First-principles data

AuAg2In (I4/mmm); HSE; DOS within ~0.4 eV of EF 0.257 states/eV per atom
Ti3Ta2NbMn3Ru3 (Cmm2); HSE; DOS within ~0.4 eV of EF 0.184 states/eV per atom; mixing energy relative to TiNbMnRu and TiTaMnRu in the P4mm structure 0.28 meV per atom
La2SbSe (P4/mmm), neutral Se vacancy, 32-atom cell; GGA-PBEsol; DOS within ~0.4 eV of EF 0.519 states/eV per atom
In2PSb (P3m1), Ge substituting for P, 1 in 9; AM05; DOS within ~0.4 eV of EF 0.147 states/eV per atom